Computed values

crystal, symmetry, method, mass per unit volume [g/cm^3], E_coh per atom [eV/atom]
K5Na2O2F3, I4/mmm, r²SCAN, 2.54, 3.29